Calculated properties

Task: estimate the r2SCAN result for Sr2Mg4Ge3Si [P-4m2].
Answer: real part of the dielectric function at 633 nm 12 and Im(ε) at 633 nm 8.1